First-principles data

| compound | space group | theory | result |
|---|---|---|---|
| Mn4GaGe3 | R3 | r²SCAN | bulk modulus 79 GPa |
| VCrN | P-31m | r²SCAN+rVV10 | DOS near EF (about ±0.4 eV) 0.870 states/eV per atom |